| compound | symmetry | case | theory | remark | (1−/3−) defect level above the top of the valence band [eV] | (1−/3−) defect level below the bottom of the conduction band [eV] |
|---|---|---|---|---|---|---|
| CaSiN2 | Pbca | interstitial N | HSE06 hybrid DFT | further charges may be stable | 3.67 | 1.08 |